At the HSE06 level, RbCa2Nb3O10 [P4/mmm] shows a total magnetic moment of 0.00 μB/formula unit.

At the r²SCAN+U level, orthorhombic Ca3Co2O5 [Pmn21] shows a total magnetic moment of 0.00 μB/formula unit.